Calculated properties

At the DFT (r2SCAN) level, InGa3P2Sb2 (space group Pm) (uniaxial [100] strain of -4.5%) shows a D(E) averaged from about 0.2 eV below to about 0.2 eV above EF of 0.039 states/eV per atom, a strain-induced change in total energy of 21.39 meV per atom and an axial stress under uniaxial loading (tensile positive) of -6.061 GPa.

According to DFT (r2SCAN), Ag4F3 (space group Amm2) has an average QTAIM atomic volume of Ag of 16.6 Å³ and an average QTAIM atomic volume of F of 11.8 Å³.

According to DFT (r2SCAN), LaYCu2O2Se2 (space group P4mm) has an effective longitudinal optical phonon frequency of 36 meV.

At the DFT-PBEsol level, Zr4N2TeSe (space group P-6m2) shows an enthalpy of formation of -1.48 eV/atom.

According to DFT-PBEsol, ZrIr2Fe (space group P4/mmm) has an atomic volume of 14.6 Å3/atom.

According to hybrid DFT (HSE06), InUCl5 (space group C2/c) has a largest sphere-integrated U moment magnitude of 1.86 μ_B.

According to DFT (r2SCAN), YCuF5 (space group C2/c) (at a temperature of 300 K) has a Λ_median of heat-carrying phonons of 4.4 nm, a κ-weighted median phonon speed of 2.7 km s⁻¹ and a thermal-conductivity-weighted median phonon lifetime of 1.6 ps.

According to r2SCAN+DMFT at 600 K, CrNb11O12 (space group I4/mmm) (double counting: following, bands: r2scan, kelvin: 600) has a smaller of the magnetic-ion shares of the valence and conduction band edge states in DMFT, taken as 0 when no gap exists or a wide band sets it of 0.00 %.

According to PET-OMAD-S (machine-learned potential), VWGe2Si2 (space group P4mm) has a lowest ω_opt(Γ) (< 0 if imaginary) of 136.1 cm-1.

According to r2SCAN with HSE06 band edges, Y incorporated on the Ba sublattice (Y_Ba) in Ba2LaNbO6 (space group C2/m) (remark: further charges may be stable) has a ZPL energy for hole capture by the 0 charge state of 4.01 eV, an E_rel (h⁺ capture at q = 0) of 0.93 eV, an average phonon energy for hole capture in charge state 0 of 73 meV, a lower bound on the Huang–Rhys factor S for hole capture in charge state 0 of 12.8, a classical NMP hole-capture barrier (initial charge state 0) of 2.55 eV and an Eem (radiative h⁺ capture, initial charge 0) of 3.08 eV.

At the r2SCAN+rVV10 level, La6As5Se (space group C2/m) shows a mean Bader effective charge QB of La of 1.66 e, a mean Bader effective charge QB of As of -1.72 e and a mean Bader effective charge QB of Se of -1.39 e.

According to DFT (r2SCAN), Ti2Ni2GeSi (space group P4mm) (remark: doubtful) has a phonon contribution to the basal-plane electrical resistivity at room temperature of 36.78 uOhm cm, a c-axis resistivity due to electron-phonon scattering at room temperature of 44.66 uOhm cm, a λe-ph of 0.155 and a mean free path of electrons at room temperature of 8.767 nm.

According to DFT-PBEsol, IrMn (space group P4/mmm) (+1% (001) biaxial strain) (remark: doubtful) has a MAE (positive for easy axis) of 0.363 meV per atom and a magnetocrystalline anisotropy constant K (K > 0 for an easy axis) of 4.536 MJ/m³.

According to DFT (r2SCAN), MgCoNi (space group Amm2) has a logarithmic volume derivative of the magnetic moment of 0.80 and a modulus of hydrostatic compression of 126 GPa.

According to DFT-PBEsol, Y2CoSn3 (space group Cm) has a longitudinal wave velocity of the polycrystalline aggregate of 4.213 km s⁻¹, a S-wave velocity of the polycrystalline material of 2.217 km s⁻¹ and a ΘD (elastic) of 261.6 K.

At the r2SCAN+rVV10 level, pyrite-type CdSe2(100) surface shows a surface semilocal ionization energy of 5.03 eV and a surface semilocal EA of 4.03 eV.

At the DFT (r2SCAN) level, Ca2Pt4CuGe3 (space group P-4m2) shows a Fermi-level DOS projected onto Ca 3d orbitals (per eV per Ca atom) of 0.32, a Fermi-level DOS projected onto Pt 5d orbitals (per eV per Pt atom) of 0.51, a Fermi-level DOS projected onto Cu 3d orbitals (per eV per Cu atom) of 0.14, a Fermi-level DOS projected onto Ge 4s orbitals (per eV per Ge atom) of 0.041 and a Fermi-level DOS projected onto Ge 4p orbitals (per eV per Ge atom) of 0.57.

According to r2SCAN+rVV10, Ag2SnTe3(110) surface (space group Cmc2_1) (AgSnTe2 termination above Ag2Te2) has a calculated Eg(surface) of 0.24 eV.

At the r2SCAN+rVV10 level, Ta3WS8 (space group Imm2) shows a calculated bandgap of 0.00 eV.

According to PET-OMAD-S (machine-learned potential), InGa2NAs2 (space group Imm2) has a lowest ω_opt(Γ) (< 0 if imaginary) of 54.59 cm-1.

According to LAK, TiMo2SiN2 (space group P4mm) (remark: doubtful: it includes the strain energy of another functional's geometry) has an enthalpy of formation of -0.20 eV/atom.

At the r2SCAN shifted to the HSE06 gap level, Li2BaGeSeS3 (space group Cm) shows a photon energy hν at the 1 per micron onset of direct absorption of 4.00 eV, a calculated absorption threshold measured from the band-gap energy of 1.05 eV, a photon energy hν at the 10 per micron onset of direct absorption of 4.38 eV, a direct-transition absorption coefficient α(589 nm) of 0.00 per μm and an ideal solar conversion efficiency of a 0.5 micron thick PV cell without phonon-assisted absorption of 0.4 %.

According to r2SCAN+U, RbCu2F4 (space group C2/c) has a NN Cu–F separation of 1.90 Å and a NN Rb–F separation of 2.77 Å.

At the DFT (r2SCAN) level, M-type GdTaO4 (space group C2/c) shows an average on-site IFC (Gd) of 214 N/m, an average on-site IFC (Ta) of 616 N/m and an average on-site IFC (O) of 227 N/m.

According to r2SCAN+rVV10, V2B3 (010) [Cmcm] deposited on HfN (100) [Fm-3m] has a separation work of 2.78 J m⁻², a shortest film–substrate distance of 2.20 Å and a contact potential difference Φ(film) − Φ(substrate) of 1.95 eV.

At the hybrid DFT (HSE06) level, Hf4AsGaN2 (space group P-6m2) shows a calculated bandgap of 0.00 eV.

According to DFT (r2SCAN), Nb7Au (space group P4/mmm) (at 16 GPa) has a ΔV/V of -7.287 %.

At the DFT (r2SCAN) level, Rh2Pt6Cu (space group C2/m) shows an abs(m_spin) on Rh (SOC) of 0.76 μ_B, an abs(m_spin) on Pt (SOC) of 0.23 μ_B and a total ms (with SOC) of 2.89 μB per formula unit.

According to r2SCAN+rVV10, P63/mmc C(0001) on Pnna GeAsSe(001) has a shortest film–substrate distance of 3.29 Å and an interfacial dipole of -0.168 eV.

According to r2SCAN+rVV10, C9H10O4 (space group P2_1) has a hull distance of 196 meV per atom, a cohesive energy of 4.92 eV/atom and a mass density of 1.46 g/cm3.

At the r2SCAN+rVV10 with HSE06 band edges level, RbHoSe2 (0001) [R-3m] with a GaSe (0001) [P6_3/mmc] overlayer (remark: 4f levels left out) shows a barrier height for holes going from the film to the substrate of -1.60 eV and a barrier height for electrons going from the substrate to the film of -2.37 eV.

At the DFT (r2SCAN) level, Y12Co5Sb (space group Immm) shows a shear modulus of 31.3 GPa, an E-modulus of 79.4 GPa, a Poisson coefficient of 0.27, a mass density of 5.50 g/cm3, a modulus of hydrostatic compression of 56.5 GPa and an AU of 0.05.